First-principles data

At the PBEsol level, AlB2-type zirconium diboride (-0.8% equibiaxial strain in (112̄0)) (remark: without LO-TO splitting) shows a highest zone-center phonon of 809 cm-1.
At the r2SCAN+rVV10 level, orthorhombic cesium tin tribromide (CsSnBr₃) in Cmc2₁, orthorhombic shows a formation energy of -1.34 eV/atom.
At the HSEsol level, Be7Se4S3 in R3 shows a calculated band gap of 3.50 eV.
At the r2SCAN+rVV10 level, tetragonal AuClCs₂ in P4/mmm, tetragonal shows a density of 5.82 g/cm³, an energy above competing phases of 20 meV/atom and a cohesive energy of 2.98 eV/atom.
At the r²SCAN level, monoclinic tritin octafluoride (Sn₃F₈) in C2/m, monoclinic shows a density of 4.74 g/cm³, an energy above competing phases of 21 meV/atom and a cohesive energy of 4.08 eV/atom.
When CuAlS2 (I-42d) is measured, the density is 3.47 g/cm³ (chalcopyrite). According to r2SCAN+rVV10, chalcopyrite copper aluminum sulfide has a density of 3.53 g/cm³, an energy above competing phases of -66 meV/atom and a cohesive energy of 4.48 eV/atom.
According to PBEsol, orthorhombic BKLi₂O₃ in Amm2, orthorhombic has a formation energy of -2.12 eV/atom.
At the r²SCAN level, orthorhombic B₄CrW₂ in Immm, orthorhombic shows a density of 11.76 g/cm³, a cohesive energy of 6.65 eV/atom and a states at Fermi level of 0.36 per eV per atom.
At the anisotropic Eliashberg theory in r2SCAN level, L12 yttrium trialuminide in Pm3̄m, cubic shows a superconducting temperature by anisotropic Eliashberg theory in r2SCAN of 0.0 K.
At the r2SCAN+U level, Mn2FeMoO6 in P1 shows a calculated least direct gap of 0.89 eV.
According to r²SCAN, Sn2Ta2O7 in Fd-3m has a magnetic moment of 0.00 μB/atom.
At the r²SCAN level, orthorhombic Al₄As₂PSb in Pmm2, orthorhombic (+2% equibiaxial strain in (001)) shows a calculated smallest direct gap of 1.131 eV.
According to PBEsol, WC-type molybdenum monocarbide (remark: without LO-TO splitting) has a highest zone-center phonon of 612 cm-1.
When unstrained BN (cubic, F-43m) is measured, the band gap is 6.36 eV (indirect). According to GW (G0W0@PBE), cubic boron nitride (BN) in F4̄3m, cubic (-2% uniaxial deformation along [110]) has a calculated band gap of 5.88 eV.
At the PET-MAD-S 1.6 (machine-learned potential) level, the orthorhombic AgBiIn (010) surface in Imm2, orthorhombic (film 6.3 angstroms in thickness) shows a surface energy of 0.40 J/m2.
According to PBEsol, rhombohedral Al₂InN₄Sc in R3m, rhombohedral has a static dielectric constant of 31.5.